formula & functional & remark & result \\
\hline
film of P$\bar{4}$m2 CdZnTe$_{2}$(100) [zincblende (110)] on F$\bar{4}$3m CdTe(110) & r2SCAN+rVV10 with dielectric-dependent hybrid r2SCAN band edges & not checked against measurements & barrier height for holes going from CdZnTe$_{2}$ to CdTe 0.11 eV; barrier height for electrons going from CdTe to CdZnTe$_{2}$ 0.30 eV \\
film of P$\bar{3}$m1 BaMg$_{2}$As$_{2}$(0001) on P$\bar{4}$m2 Ga$_{2}$AsP(100) [zincblende (110)] & r2SCAN+rVV10 with HSE06 band edges & - & barrier height for holes going from BaMg$_{2}$As$_{2}$ to Ga$_{2}$AsP -0.27 eV; barrier height for electrons going from Ga$_{2}$AsP to BaMg$_{2}$As$_{2}$ -0.46 eV \\
I-42d MgGeP2(100) on Cmcm Ta3N5(110) & r2SCAN+rVV10 with HSE06 band edges & - & barrier height for holes going from MgGeP$_{2}$ to Ta$_{3}$N$_{5}$ 0.86 eV; barrier height for electrons going from Ta$_{3}$N$_{5}$ to MgGeP$_{2}$ 0.71 eV \\
film of P6$_{3}$mc MgTe(10$\bar{1}$0) on P4$_{2}$/mnm SnO$_{2}$(100) & r2SCAN+rVV10 with HSE06 band edges & - & barrier height for holes going from MgTe to SnO$_{2}$ 2.83 eV; barrier height for electrons going from SnO$_{2}$ to MgTe 3.09 eV \\
film of Pbcm PbO(100) on Fm$\bar{3}$m BaS(100) & r2SCAN+rVV10 with HSE06 band edges & - & barrier height for holes going from PbO to BaS -0.08 eV; barrier height for electrons going from BaS to PbO -0.25 eV \\
Pmn21 Ag3PS4(010) on I41/a CaWO4(112) & r2SCAN+rVV10 with HSE06 band edges & - & barrier height for holes going from Ag$_{3}$PS$_{4}$ to CaWO$_{4}$ 2.62 eV; barrier height for electrons going from CaWO$_{4}$ to Ag$_{3}$PS$_{4}$ -0.67 eV \\
film of F$\bar{4}$3m ZnSe(110) on Pca2$_{1}$ Bi$_{2}$MoO$_{6}$(120), fit 3 & r2SCAN+rVV10 with HSE06 band edges & - & barrier height for holes going from ZnSe to Bi$_{2}$MoO$_{6}$ 1.64 eV; barrier height for electrons going from Bi$_{2}$MoO$_{6}$ to ZnSe 0.932 eV \\
film of P2/c ScNbO$_{4}$(010) on R$\bar{3}$c TeO$_{3}$(01$\bar{1}$2) & r2SCAN+rVV10 with HSE06 band edges & - & barrier height for holes going from ScNbO$_{4}$ to TeO$_{3}$ 0.946 eV; barrier height for electrons going from TeO$_{3}$ to ScNbO$_{4}$ 2.93 eV \\